Ni3Cu3Sn2 (space group Pm, No. 6)
functional: DFT-PBEsol
unit cell volume (Z = 1): 104.2 Å³
volume per atom: 13.03 Å³

SrB6 (space group Pm-3m, No. 221)
functional: PBE+D3
unit cell volume (Z = 1): 72.31 Å³
volume per atom: 10.33 Å³

ScBi3O6 (space group P2_1/c, No. 14)
functional: DFT-r2SCAN
unit cell volume: 292.7 Å³
number of formula units Z: 2
volume per atom: 14.63 Å³

BaPtZn3 (space group Cmc21)
functional: PET-OMAD-S (machine-learned potential)
unit cell volume: 420.2 Å³
number of atoms in the cell: 20
volume per atom: 21.01 Å³

Ag2ScSn (space group P4/mmm, No. 123)
functional: DFT (LDA)
unit cell volume (Z = 1): 74.29 Å³

OsCoSn4 (space group I422, No. 97)
functional: DFT-PBEsol
unit cell volume: 223.7 Å³
number of atoms in the cell: 12
volume per atom: 18.64 Å³

LiCaBN2 (space group I-4m2, No. 119)
functional: N12
unit cell volume: 157.1 Å³
number of atoms in the cell: 10
volume per atom: 15.71 Å³

InScO3 (space group R3c, No. 161)
functional: MACE-MPA-0 (machine-learned potential)
unit cell volume (hexagonal axes, Z = 6): 378.7 Å³
volume per atom: 12.62 Å³

MgAg4P2 (space group R-3m, No. 166)
functional: DFT-r2SCAN
unit cell volume (hexagonal axes): 369.0 Å³
number of formula units Z: 3

LuScO2Br2 (space group P4mm)
functional: PBE+D3(BJ)
unit cell volume: 111.3 Å³
number of atoms in the cell: 6

SnFe3 (space group Pm-3m)
functional: SevenNet-0 (machine-learned potential)
unit cell volume (4 atoms): 55.46 Å³
volume per atom: 13.86 Å³

Cu2ZnPd (space group Fm-3m, No. 225)
functional: rev-vdW-DF2
unit cell volume: 209.5 Å³
number of atoms in the cell: 16

(POBr3)2(Br2) (space group P-1)
functional: r2SCAN+rVV10
unit cell volume: 356.3 Å³
number of atoms in the cell: 12

1T-HfSe2 (space group P-3m1, No. 164)
functional: DFT (LDA)
unit cell volume (3 atoms): 69.97 Å³
volume per atom: 23.32 Å³

In2Al2N3As (space group Cm)
functional: DFT-HSE06
unit cell volume (Z = 2): 247.3 Å³
volume per atom: 15.46 Å³

La2Mn3Pd9P4Te3 (space group P-6)
functional: DFT-PBEsol
unit cell volume: 365.4 Å³
number of formula units Z: 1
volume per atom: 17.40 Å³

SmBeHS2 (space group P6_3mc, No. 186)
functional: DFT-r2SCAN
unit cell volume (Z = 2): 161.9 Å³

Mn3Si (space group Fm-3m, No. 225)
functional: DFT-PBEsol
remark: doubtful
unit cell volume: 172.2 Å³
number of formula units Z: 4

InBr3 (space group C2/m, No. 12)
functional: BEEF-vdW
unit cell volume: 563.4 Å³
number of formula units Z: 4
volume per atom: 35.21 Å³

Zn6SeSTe4 (space group I222)
functional: r2SCAN+rVV10
unit cell volume (24 atoms): 557.5 Å³

Mg2YIr2 (space group I4/mmm, No. 139)
functional: DFT-HSE06
unit cell volume (Z = 2): 193.9 Å³

YZnPb (space group P6_3/mmc, No. 194)
functional: PET-OMAD-S (machine-learned potential)
unit cell volume (12 atoms): 280.1 Å³
volume per atom: 23.34 Å³

CrSnF8 (space group Cmmm, No. 65)
functional: r2SCAN+rVV10
unit cell volume (Z = 2): 239.0 Å³

Rb4CdSb2 (space group R-3m, No. 166)
functional: r2SCAN+rVV10
unit cell volume (hexagonal axes, Z = 3): 1023 Å³